Heusler TiCo2Al [Fm-3m] by PBEsol+DMFT => electronic specific-heat coefficient γ 17.576 mJ/(mol K²)